Crystal & Space group & Functional & Result \\
\hline
PbSe2 & I4/mcm & LC-ωPBE & unit cell volume (Z = 4) 315.7 Å³ \\
Cs3Ca2CdBr9 & P-3m1 & r²SCAN+rVV10 & unit cell volume 527.2 Å³; number of formula units Z 1; volume per atom 35.15 Å³ \\
BaAg2GeS4 & I222 & PET-OMAD-S (machine-learned potential) & unit cell volume 366.7 Å³; number of atoms in the cell 16; volume per atom 22.92 Å³ \\
Zn$_{3}$PbTeS$_{3}$ & Pm & r²SCAN & unit cell volume (8 atoms) 194.5 Å³ \\